| crystal | symmetry | theory | K0 [GPa] |
|---|---|---|---|
| BaSrMo2O8 | I-4, #82 | PET-OMAD-S (machine-learned potential) | 64 |
| YAgSb2 | P4/nmm, #129 | DFT-PBEsol | 76 |